Within r²SCAN, Li3Ag3CuF8 (C2/m) is found to have an energy above hull of 42 meV/atom, a cohesive energy of 3.68 eV/atom and a density of 5.24 g/cm³.
Within r2SCAN+rVV10, TlBaTaS4 (#11) is found to have an energy above hull of 27 meV/atom, a cohesive energy of 5.01 eV/atom, a density of 5.22 g/cm³ and a formation energy with spin-orbit coupling of -1.384 eV/atom.
Within r²SCAN, CuTeF6 (#2) is found to have an energy above hull of 119 meV/atom, a cohesive energy of 3.39 eV/atom, a density of 4.39 g/cm³ and a formation energy with spin-orbit coupling of -1.952 eV/atom.
P2Se7 (#2) was studied in r2SCAN+rVV10, where its energy above hull equals 0.0 meV/atom, its cohesive energy equals 2.93 eV/atom and its density equals 4.17 g/cm³.